crystal; system; method; remark; result
non-crystalline HfO₂; iron at the hafnium position, site-averaged; hybrid DFT (HSE06); "this method missed its lab check; a learned potential made the glass"; "+1 → 0 charge transition level above the valence band top, atoms fixed in the relaxed structure of charge state +1 3.40 eV; vertical charge transition level below the CBM, charge +1 to 0 2.21 eV; 0 → -1 charge transition level above the valence band top, atoms fixed in the relaxed structure of charge state 0 2.84 eV; vertical charge transition level below the CBM, charge 0 to -1 2.78 eV; -1 → 0 charge transition level above the valence band top, atoms fixed in the relaxed structure of charge state -1 0.16 eV; vertical charge transition level below the CBM, charge -1 to 0 5.46 eV"
amorphous La2Si2O7; interstitial Pt, mean over sites; hybrid DFT (HSE06); "this method missed its lab check; a learned potential made the glass; often inside a band"; "+2 → +3 charge transition level above the valence band top, atoms fixed in the relaxed structure of charge state +2 -0.51 eV; vertical charge transition level below the CBM, charge +2 to +3 6.35 eV"
amorphous SiO2; Pt on Si's site, mean over sites; hybrid DFT (HSE06); "this method missed its lab check; a learned potential made the glass; HSE06 spreads holes too much in silica"; "+1 → 0 charge transition level above the valence band top, atoms fixed in the relaxed structure of charge state +1 2.12 eV; vertical charge transition level below the CBM, charge +1 to 0 5.38 eV; 0 → +1 charge transition level above the valence band top, atoms fixed in the relaxed structure of charge state 0 0.20 eV; vertical charge transition level below the CBM, charge 0 to +1 7.29 eV; 0 → -1 charge transition level above the valence band top, atoms fixed in the relaxed structure of charge state 0 4.71 eV; vertical charge transition level below the CBM, charge 0 to -1 2.78 eV"
non-crystalline Al₂O₃; cadmium at the aluminum position, site-averaged; hybrid DFT (HSE06); "this method missed its lab check; a learned potential made the glass"; "0 → -1 charge transition level above the valence band top, atoms fixed in the relaxed structure of charge state 0 2.60 eV; vertical charge transition level below the CBM, charge 0 to -1 2.86 eV"
amorphous Si2N2O; Sb on Si's site, mean over sites; hybrid DFT (HSE06); "this method missed its lab check in oxides; a learned potential made the glass"; "+1 → 0 charge transition level above the valence band top, atoms fixed in the relaxed structure of charge state +1 3.33 eV; vertical charge transition level below the CBM, charge +1 to 0 1.37 eV; 0 → +1 charge transition level above the valence band top, atoms fixed in the relaxed structure of charge state 0 0.17 eV; vertical charge transition level below the CBM, charge 0 to +1 4.52 eV; 0 → -1 charge transition level above the valence band top, atoms fixed in the relaxed structure of charge state 0 2.86 eV; vertical charge transition level below the CBM, charge 0 to -1 1.82 eV"
non-crystalline TeO₂; tungsten at the tellurium position, site-averaged; hybrid DFT (HSE06); "this method missed its lab check; a learned potential made the glass; only 3 of 6 sites gave a value"; "+2 → +1 charge transition level above the valence band top, atoms fixed in the relaxed structure of charge state +2 3.68 eV; vertical charge transition level below the CBM, charge +2 to +1 0.24 eV"
non-crystalline Zr₂Al₂O₇; fluorine at the oxygen position, site-averaged; hybrid DFT (HSE06); "this method missed its lab check; a learned potential made the glass; only 2 of 6 sites gave a value"; "0 → +1 charge transition level above the valence band top, atoms fixed in the relaxed structure of charge state 0 3.46 eV; vertical charge transition level below the CBM, charge 0 to +1 1.90 eV; -1 → 0 charge transition level above the valence band top, atoms fixed in the relaxed structure of charge state -1 3.35 eV; vertical charge transition level below the CBM, charge -1 to 0 2.14 eV"
amorphous CaMgSi2O6; Fe on Mg's site, mean over sites; hybrid DFT (HSE06); "this method missed its lab check; a learned potential made the glass; HSE06 spreads holes too much in silica"; "+1 → 0 charge transition level above the valence band top, atoms fixed in the relaxed structure of charge state +1 3.80 eV; vertical charge transition level below the CBM, charge +1 to 0 1.93 eV; 0 → +1 charge transition level above the valence band top, atoms fixed in the relaxed structure of charge state 0 0.92 eV; vertical charge transition level below the CBM, charge 0 to +1 4.82 eV; -1 → 0 charge transition level above the valence band top, atoms fixed in the relaxed structure of charge state -1 3.59 eV; vertical charge transition level below the CBM, charge -1 to 0 2.15 eV"
amorphous ZrO2; O vacancy, mean over sites; hybrid DFT (HSE06); "this method missed its lab check; a learned potential made the glass; only 5 of 12 sites gave a value"; "-2 → -1 charge transition level above the valence band top, atoms fixed in the relaxed structure of charge state -2 4.17 eV; vertical charge transition level below the CBM, charge -2 to -1 1.09 eV"
non-crystalline TiO₂; cobalt at the titanium position, site-averaged; hybrid DFT (HSE06); "this method missed its lab check; a learned potential made the glass"; "-1 → -2 charge transition level above the valence band top, atoms fixed in the relaxed structure of charge state -1 3.31 eV; vertical charge transition level below the CBM, charge -1 to -2 0.92 eV; -2 → -1 charge transition level above the valence band top, atoms fixed in the relaxed structure of charge state -2 1.27 eV; vertical charge transition level below the CBM, charge -2 to -1 2.97 eV"
non-crystalline HfSiO₄; aluminum at the silicon position, site-averaged; hybrid DFT (HSE06); "this method missed its lab check; a learned potential made the glass; only 2 of 6 sites gave a value"; "-1 → 0 charge transition level above the valence band top, atoms fixed in the relaxed structure of charge state -1 0.04 eV; vertical charge transition level below the CBM, charge -1 to 0 5.92 eV"
non-crystalline SiN₁.₃₃₃; iridium at the silicon position, site-averaged; hybrid DFT (HSE06); "this method missed its lab check in oxides; a learned potential made the glass"; "-1 → -2 charge transition level above the valence band top, atoms fixed in the relaxed structure of charge state -1 3.76 eV; vertical charge transition level below the CBM, charge -1 to -2 0.45 eV; -2 → -1 charge transition level above the valence band top, atoms fixed in the relaxed structure of charge state -2 1.92 eV; vertical charge transition level below the CBM, charge -2 to -1 2.29 eV; -3 → -2 charge transition level above the valence band top, atoms fixed in the relaxed structure of charge state -3 2.47 eV; vertical charge transition level below the CBM, charge -3 to -2 1.75 eV"
non-crystalline AlN; tellurium at the aluminum position, site-averaged; hybrid DFT (HSE06); "this method missed its lab check in oxides; a learned potential made the glass; often inside a band"; "+2 → +3 charge transition level above the valence band top, atoms fixed in the relaxed structure of charge state +2 -0.91 eV; vertical charge transition level below the CBM, charge +2 to +3 4.43 eV; +1 → 0 charge transition level above the valence band top, atoms fixed in the relaxed structure of charge state +1 3.59 eV; vertical charge transition level below the CBM, charge +1 to 0 -0.07 eV"
non-crystalline GeO₂; interstitial copper, site-averaged; hybrid DFT (HSE06); "this method missed its lab check; a learned potential made the glass"; "-1 → 0 charge transition level above the valence band top, atoms fixed in the relaxed structure of charge state -1 2.17 eV; vertical charge transition level below the CBM, charge -1 to 0 3.07 eV"